[r2SCAN meta-GGA] (110)-oriented Ba₂BiO₆Sc surface (space group Fm3̄m), outermost layer a half-occupied layer of O, subsurface Ba₂BiScO₂: E_surf = 1.30 J m⁻²
[r2SCAN, against HSE06's band edges] AlAs₈Ga₇ (space group F4̄3m), lead atom occupying an arsenic lattice site: acceptor ionisation energy (EA − EV) = 0.43 eV, deepest defect transition level, from the nearer of the VBM and CBM = 0.43 eV
[r2SCAN+rVV10 with HSE06 band edges] CdSeTe₄Zn₄ (space group Imm2), fluorine atom occupying a tellurium lattice site, 4d (0, 0.3, 0.28), growth limit minimizing the defect's ΔHf: formation energy in the +1 charge state with the Fermi level at the valence band maximum = 0.66 eV, formation energy in the 0 charge state with the Fermi level at the valence band maximum = 2.57 eV, formation energy in the -1 charge state with the Fermi level at the valence band maximum = 3.31 eV
[DFT (PBEsol)] CsRbAgP (space group P21/m): orientationally averaged effective hole mass (harmonic average) = 1.256 m_0
[SCAN+rVV10] CoCu₂Se₄Si (space group I4̄2m) (remark: doubtful: it includes the strain energy of another functional's geometry): E_form = -0.32 eV/atom
[r2SCAN meta-GGA] CaO₃Pd (space group P6₃/mmc), P = 12 GPa: mean atomic volume = 11.5 A^3/atom
[r2SCAN meta-GGA] (012)-oriented Co₃Ni₅ surface (space group P2/m) (remark: on (012), next to Co and Ni): r2SCAN final-state (FS) energy of CH₄ split into neighbouring adsorbates = 0.01 eV
[r2SCAN+rVV10 with HSE06 band edges] MgCd3Te4 (space group P-43m), Te vacancy, in the growth that favours it most (remark: further charges may be stable): formation energy in the +2 charge state with the Fermi level at the valence band maximum = 0.13 eV, formation energy in the +1 charge state with the Fermi level at the valence band maximum = 1.59 eV, formation energy in the 0 charge state with the Fermi level at the valence band maximum = 2.08 eV, formation energy in the -1 charge state with the Fermi level at the valence band maximum = 3.85 eV, formation energy in the -2 charge state with the Fermi level at the valence band maximum = 5.62 eV, formation energy in the -3 charge state with the Fermi level at the valence band maximum = 8.55 eV
[r2SCAN+U and HSE06] Fe(SO4)F (space group C2/c): high-frequency dielectric constant = 3.14, ε_ionic = 6.33, n = 1.77, Δn = 0.096, reflectivity below the band gap = 0.078, electronic polarisability = 8.25 Å³ per formula unit
[r2SCAN + spin-orbit coupling] S₃ScY (space group Pnma): magnitude of the valence-band spin splitting = 0.00 meV, k-linear spin-splitting coefficient of the valence band = 0.00 eV Å, conduction-electron spin splitting = 0.00 meV, spin-splitting coefficient α for conduction electrons = 0.00 eV Å
[r2SCAN meta-GGA] Mg4In3Al (space group P4/mmm): In 5s projected DOS at the Fermi level (states/eV per In atom) = 0.12, In 5p projected DOS at the Fermi level (states/eV per In atom) = 0.41, Al 3p projected DOS at the Fermi level (states/eV per Al atom) = 0.43
[r2SCAN+rVV10] Ag4P3 (space group P-1): computed bandgap = 0.00 eV
[r2SCAN meta-GGA] Ru₃Sc₂Y (space group P4/mmm): average Bader charge of Y = 1.45 e, average Bader charge of Sc = 1.49 e, average Bader charge of Ru = -1.48 e
[GFN1-xTB (tight binding)] SnSi4 (space group I-4m2): mean atomic volume = 23.7 A^3/atom
[r2SCAN with HSE06 band edges] Bi₂CuKS₄ (space group Cmc2₁), bismuth vacancy, 4a (0, 0.35, 0.21) (remark: further charges may be stable): (+/2-) level relative to the valence band maximum = 0.42 eV, (+/2-) level's depth below the conduction band minimum = 1.08 eV, (2-/3-) level relative to the valence band maximum = 0.48 eV, (2-/3-) level's depth below the conduction band minimum = 1.02 eV
[DFT (PBEsol)] BaNiZnAs2 (space group I-4m2): elastic constant C33 = 68.02 GPa, elastic constant C44 = 32.46 GPa, ħω_p (directional average) = 3.876 eV, ωp (basal plane) = 4.182 eV, unscreened plasma frequency along c = 3.176 eV, directionally averaged resistivity–mean free path product = 14.71 10⁻¹⁶ Ω m²